formula	symmetry	theory	result
MgBeZn2Te4	P3m1, no. 156	DFT (PBEsol)	volume of the unit cell 221.4 Å³; number of formula units Z 1
SbPO2F4	P21	r²SCAN+D4	volume of the unit cell 237.9 Å³; number of atoms in the cell 16